DFT results

MnCe₂O₄ (space group #227) by HSE06 hybrid DFT → maximum absolute site-projected moment within Mn spheres 4.26 μ_B, maximum absolute site-projected moment within Ce spheres 0.92 μ_B